{"formula": "K4HfTiO6", "sg": "Cm, No. 8", "xc": "r2SCANh", "total spin moment [μB per formula unit]": 0.00}